DFT results

When ScHf intermetallic [P-6m2] is calculated with r2SCAN meta-GGA, the net spin moment (with spin-orbit coupling) is 0.13 μB per formula unit. When Y5Ga2Bi2 intermetallic [Cmce] is calculated with r2SCAN+rVV10, the net spin moment (with spin-orbit coupling) is 0.99 μB per formula unit. We ran r2SCAN+U on the rubidium neptunium oxide Rb4Np3O10 [I4/mmm] and found that its net spin moment (with spin-orbit coupling) is 4.72 μB per formula unit. When Sr2IO6 [P4/mnc] is calculated with r2SCAN meta-GGA, the net spin moment (with spin-orbit coupling) is 1.00 μB per formula unit. When MoNi5Pt6 intermetallic [Immm] is calculated with r2SCAN meta-GGA, the net spin moment (with spin-orbit coupling) is 1.93 μB per formula unit. We ran r2SCAN meta-GGA on V15Au intermetallic [Pmmm] and found that its net spin moment (with spin-orbit coupling) is 0.13 μB per formula unit. We ran r2SCAN meta-GGA on the scandium antimonide Sc5Sb2 [Cmcm] and found that its net spin moment (with spin-orbit coupling) is 0.36 μB per formula unit. We ran r2SCAN+rVV10 on Sr2PtBi2 intermetallic [C2/m] and found that its net spin moment (with spin-orbit coupling) is 0.23 μB per formula unit.